At the r²SCAN level, rhombohedral CdAlSbTe (space group R3m) shows a bulk modulus B_0 of 39 GPa.
At the r²SCAN level, orthorhombic Na2CuVO4 (space group Pmn21) shows a magnetization M of 0.00 μB/atom.
At the TM level, monoclinic VNb2TaO8 (space group P2/m) shows a density of states within about 0.4 eV of the Fermi energy of 0.430 states/eV per atom, a spin polarization near E_F of 35.44 % and a largest local spin magnetic moment μ_spin of 2.096 μB.
According to r²SCAN+rVV10, monoclinic SrBiAuTe3 (space group P21/m) has a modulus of elasticity in shear of 15.2 GPa, an elastic modulus of 40.1 GPa, a Poisson ratio of 0.32, a ρ of 7.58 g/cm^3, a bulk modulus of 36.2 GPa and a universal anisotropy index (5G_V/G_R + K_V/K_R − 6) of 2.4.
According to HSE06, tetragonal Au3Li (space group P4/mmm) (same cell size and shape as Au3Zn) has a computed E_gap of 0.00 eV.
According to r²SCAN, tetragonal LaAu2Si2 (space group I4/mmm) has an a-axis resistivity at 300 K of 19 uOhm cm and a c-axis resistivity at 300 K of 16 uOhm cm.
According to r²SCAN+U+rVV10, hexagonal Rb3V2Br9 (space group P63/mmc) has an electric field gradient V_zz at V of 7.06 ×10²¹ V/m², an electric field gradient asymmetry η at the vanadium nucleus of 0.00, a magnitude of the V quadrupole coupling constant of 8.88 MHz and a highest pure quadrupole resonance frequency of vanadium of 1.90 MHz.
At the r²SCAN+U shifted to the HSE06 gap level, monoclinic Na2UV2O6 (space group C2/m) shows a n(0) of 2.64, an electronic contribution to the dielectric constant of 6.97, a refractive index at 589 nm of 1.73, a long-wavelength refractive-index anisotropy of 1.703, a birefringence (λ = 589 nm) of 1.449 and an energy at which direct absorption first reaches 1 per micrometre of 1.03 eV.
According to HSE06+D3, a 2D sheet of monoclinic ScBi2SbSe6 (space group Cm) (1-layer-thick film) has a cleavage energy of 0.23 J/m2.
According to TPSS, cubic ZrIrCoAl (space group F-43m) (remark: doubtful: it includes the strain energy of another functional's geometry) has a formation enthalpy of -0.75 eV/atom.
At the r²SCAN level, monoclinic CrNb2Te4 (space group C2/m) shows a N(E_F) with SOC of 0.27 per eV per atom.
According to r²SCAN+U, Ba2CaV2Si4O14 (space group P1) has a m*_DOS (electrons) of 9.7 m_e, an electron effective density of states (Nc) at 300 K of 7.6e+20 per cm³, an energy difference from the first conduction band to the next with the same spin of 0.44 eV, an opposite-spin CB edge relative to the overall CB minimum of 0.02 eV, a m_h* of 33 m_e and a DOS effective mass m*_DOS (holes) of 15 m_e.